Simulation summary

Within r2SCAN+rVV10, NaHgBi$_{2}$ (space group P4/mmm) is found to have a net magnetization of 0.00 Bohr magnetons per atom.